First-principles data

With HSE06+D3, we obtain for monoclinic TeBr₃ (#8) (at 1 GPa) a longest distance from Br to its first shell of neighbours of 2.839 Å and a change in volume of -10.48 %.
With r2SCAN+D3(BJ), we obtain for triclinic Li₂IrBr₂Cl₄ (#2) (+2% biaxial strain in the (001) plane) a longest distance from Br to its first shell of neighbours of 2.767 Å and a strain normal to the (001) plane of -1.134 %.